Computed values

crystal, symmetry, case, functional, result
PbSb2O6-type manganese antimonate, -, "neutral antisite manganese on the antimony sublattice, simulation box of 27 atoms", r²SCAN, net spin magnetisation per cell 17 μ_B; largest local spin magnetic moment μ_spin 4.270 μ_B
strontium palladium silicide SrPd2Si, "Cmcm, no. 63", -, r²SCAN, avg. Bader charge (Sr) 1.39 e; avg. Bader charge (Pd) -0.81 e; avg. Bader charge (Si) 0.23 e
hafnium zirconium sulfide HfZrS, "C2/m, no. 12", -, r²SCAN, λ_dip (reflectance) 440 nm; dip reflectance 45 %
calcium bismuth aluminum oxide Ca2BiAlO6, "P21/c, no. 14", -, r²SCAN, elastic tensor component C11 265 GPa; elastic tensor component C12 108 GPa; elastic tensor component C13 103 GPa; elastic tensor component C22 279 GPa; elastic tensor component C23 103 GPa; elastic tensor component C33 271 GPa
P4/mmm K2PtCl4(111) on P4/nmm BiOBr(001), -, -, r2SCAN+rVV10, separation work 0.16 J/m²; closest atomic contact across the interface 3.30 Å; interface dipole potential step ΔV 0.08 eV
rubidium niobium chloride Rb2Nb3Cl9, "C2/m, no. 12", -, r2SCAN+rVV10, m*_DOS (electrons) 14 m_e; CB effective density of states at room temperature 1.3e+21 per cm³; energy separation to the next conduction band 0.00 eV; m_h 11 m_e; m_h* (DOS) 6.3 m_e; effective DOS N_v (T = 300 K) 4e+20 per cm³
Ba2Pd6BP, "R-3m, no. 166", -, r²SCAN, EFG V_zz (Ba) -3.29 ×10²¹ V/m²; electric field gradient asymmetry η at the barium nucleus 0.00; absolute value of eQV_zz/h at the barium nucleus 18.8 MHz; position of the highest-frequency peak in the barium NQR spectrum 9.38 MHz; EFG V_zz (B) 0.59 ×10²¹ V/m²; electric field gradient asymmetry η at the boron nucleus 0.00
MgTe2O5, "Pbcn, no. 60", -, "HSE06, corrected for spin-orbit coupling", calculated smallest valence-to-conduction band separation at the same k-point 3.36 eV